baddeleyite (zirconium dioxide), complex formed by a Zr-site vacancy and Zr-site Ta
functional: PBE0
remark: the host may rearrange around Ta_Zr–v_Zr(+1); the host may rearrange around Ta_Zr–v_Zr(0)
ε(+/0) − Ev: 2.10 eV

zircon scandium vanadate, vanadium-site Si
functional: hybrid DFT (HSE06)
remark: further charges may be stable
ε(+/0) − Ev: 0.11 eV
Ec − ε(+/0): 4.13 eV
ε(0/-) − Ev: 0.70 eV
Ec − ε(0/-): 3.54 eV

thortveitite-type scandium pyrogermanate, native O interstitial
functional: hybrid DFT (HSE06)
remark: The perfect crystal gains by a distortion that a defect or a carrier set off in another calculation, so it is probably unstable at 0 K, and these numbers are for the undistorted form
ε(0/2-) − Ev: 2.35 eV
Ec − ε(0/2-): 3.98 eV

trigonal Ag2InAlO4 (P-3m1), Ag-on-In antisite defect
functional: hybrid DFT (HSE06)
ε(+/0) − Ev: 0.17 eV
Ec − ε(+/0): 1.88 eV
ε(0/-) − Ev: 1.29 eV
Ec − ε(0/-): 0.76 eV

monoclinic Zn3Se2S (Cc), Zn-site Gd, site 4a at 0 0.08 0
functional: hybrid DFT (HSE06)
remark: 4f levels left out
ε(+/0) − Ev: 2.65 eV
Ec − ε(+/0): 0.03 eV

orthorhombic La2SiO4Se (Pbcm), O-site F, site 8e at 0.23 0.58 0.03
functional: hybrid DFT (HSE06)
ε(+/-) − Ev: 2.57 eV
Ec − ε(+/-): 1.18 eV

SrY2O4 (Pnma), O vacancy, site 4c at 0.49 0.25 0.28
functional: DD-RSH-CAM
remark: further charges may be stable
ε(2+/+) − Ev: 3.94 eV
Ec − ε(2+/+): 2.88 eV
ε(+/0) − Ev: 5.19 eV
Ec − ε(+/0): 1.63 eV

monoclinic Rb3Tl2I5 (C2/m), Tl-site Pb
functional: DD-RSH-CAM
ε(+/0) − Ev: 3.52 eV
Ec − ε(+/0): 1.29 eV
ε(0/-) − Ev: 3.58 eV
Ec − ε(0/-): 1.23 eV
ε(-/2-) − Ev: 4.27 eV
Ec − ε(-/2-): 0.54 eV

monoclinic double perovskite Sr2CaMoO6, Sr-site Li
functional: hybrid DFT (HSE06)
ε(+/-) − Ev: 1.24 eV
Ec − ε(+/-): 2.54 eV

bixbyite In2O3 (Ia-3), Mg on In's site next to a vacancy of In
functional: DFT (r2SCAN)
remark: Mg_In–v_In(-4) may not be converged
ε(3-/4-) − Ev: 1.91 eV

baddeleyite-type hafnia, complex formed by a Li interstitial defect and Hf-site Sc
functional: PBE0
remark: some electrons of Sc_Hf–Li_i(-1) may be the host's own; at or just beyond a band edge in HSE06
ε(-/2-) − Ev: 6.10 eV
Ec − ε(-/2-): 0.35 eV

tetragonal ordered Sr0.5Ca0.5O (I4_1/amd), native O interstitial
functional: hybrid DFT (HSE06)
remark: further charges may be stable
ε(0/2-) − Ev: 3.25 eV
Ec − ε(0/2-): 1.77 eV

chalcopyrite CuBSe2 (I-42d), interstitial Se
functional: r²SCAN with HSE06 band edges
ε(+/0) − Ev: 0.07 eV
Ec − ε(+/0): 2.33 eV
ε(0/2-) − Ev: 2.06 eV
Ec − ε(0/2-): 0.34 eV

Nb2P4O15 (P21), O vacancy, site 2a at 0.48 0.77 0.72
functional: r²SCAN with HSE06 band edges
remark: further charges may be stable
ε(2+/+) − Ev: 3.15 eV
Ec − ε(2+/+): 2.19 eV

beta-cadmium diphosphide (P4_32_12), P-site vacancy, site 8b at 0.02 0.02 0.63
functional: r²SCAN with HSE06 band edges
remark: further charges may be stable
ε(+/0) − Ev: 0.84 eV
Ec − ε(+/0): 1.30 eV
ε(0/-) − Ev: 1.10 eV
Ec − ε(0/-): 1.04 eV

tetragonal silicon diselenide (I4/mcm), Si-site Mn
functional: hybrid DFT (HSE06)
ε(0/-) − Ev: 0.79 eV
Ec − ε(0/-): 1.71 eV
ε(-/2-) − Ev: 2.19 eV
Ec − ε(-/2-): 0.31 eV

trigonal Ba5Ta4O15 (P-3m1), O-site N, site 3e at 0.5 0 0
functional: hybrid DFT (HSE06)
ε(+/0) − Ev: 1.23 eV
Ec − ε(+/0): 3.30 eV
ε(0/-) − Ev: 1.56 eV
Ec − ε(0/-): 2.97 eV

orthorhombic calcium fluoride, Ca-site Li
functional: r²SCAN with HSE06 band edges
ε(+/0) − Ev: 0.59 eV
Ec − ε(+/0): 9.43 eV
ε(0/-) − Ev: 1.23 eV
Ec − ε(0/-): 8.79 eV

zinc-blende InAs (F-43m), I on As's site
functional: hybrid DFT (HSE06)
remark: further charges may be stable
ε(2+/+) − Ev: 0.41 eV
Ec − ε(2+/+): 0.01 eV
ε(+/0) − Ev: 0.43 eV
Ec − ε(+/0): 0.00 eV

amorphous SiN1.333, Si-site Ce, mean over sites
functional: hybrid DFT (HSE06)
remark: this method failed its lab check in oxides; a learned potential made the glass
ε(0/-) − Ev: 1.99 eV
Ec − ε(0/-): 2.22 eV

monoclinic NdEr3S6 (P2_1/m), H interstitial defect
functional: DD-RSH-CAM
remark: 4f levels left out
ε(+/-) − Ev: 1.61 eV
Ec − ε(+/-): 0.50 eV

AgZn2AlS4 (I-42m), Li on Zn's site
functional: hybrid DFT (HSE06)
ε(0/-) − Ev: 0.41 eV
Ec − ε(0/-): 2.68 eV

triclinic Hg2P2O7·2H2O (P-1), native Hg interstitial
functional: hybrid DFT (HSE06)
remark: further charges may be stable
ε(2+/0) − Ev: 2.10 eV
Ec − ε(2+/0): 1.67 eV

amorphous Si4N2O5, Si-site Os, mean over sites
functional: DFT (r2SCAN)
remark: the same calculation in HSE06 failed its lab check in oxides; a learned potential made the glass
ε(2+/+) − Ev: -0.77 eV
ε(+/0) − Ev: 1.03 eV
ε(0/-) − Ev: 2.36 eV
ε(-/2-) − Ev: 3.49 eV

GaAlSb2 (I-42d), Sb on Ga's site
functional: r²SCAN+rVV10 with HSE06 band edges
ε(-/2-) − Ev: 1.39 eV
Ec − ε(-/2-): 0.03 eV

tetragonal barium ditelluride (I4/mcm), Ba-site vacancy
functional: r²SCAN+rVV10 with HSE06 band edges
remark: further charges may be stable
ε(0/-) − Ev: 0.04 eV
Ec − ε(0/-): 1.08 eV
ε(-/2-) − Ev: 0.18 eV
Ec − ε(-/2-): 0.94 eV

Ti2SnO6 (P-31m), interstitial Ti
functional: r²SCAN with HSE06 band edges
remark: further charges may be stable
ε(4+/3+) − Ev: 3.29 eV

6H-perovskite Ba3MgSb2O9, Ba-site La, site 2b at 0 0 0.25
functional: DD-RSH-CAM
ε(+/-) − Ev: 5.47 eV
Ec − ε(+/-): 0.98 eV

8H-zinc sulphide, S-site vacancy, site 2b at 1/3 2/3 0.47
functional: DD-RSH-CAM
ε(2+/0) − Ev: 1.88 eV
Ec − ε(2+/0): 2.22 eV
ε(0/-) − Ev: 3.60 eV
Ec − ε(0/-): 0.50 eV
ε(-/2-) − Ev: 3.78 eV
Ec − ε(-/2-): 0.31 eV

sillimanite (Al2SiO5) (Pnma), interstitial H
functional: DD-RSH-CAM
ε(+/-) − Ev: 6.42 eV
Ec − ε(+/-): 3.13 eV

ZnGaAlO4 (Imma), Li on Zn's site
functional: r²SCAN with HSE06 band edges
remark: further charges may be stable
ε(0/-) − Ev: 1.01 eV
Ec − ε(0/-): 4.09 eV

Sr2O(CN2) (R-3m), interstitial H
functional: DD-RSH-CAM
ε(+/-) − Ev: 4.05 eV
Ec − ε(+/-): 2.34 eV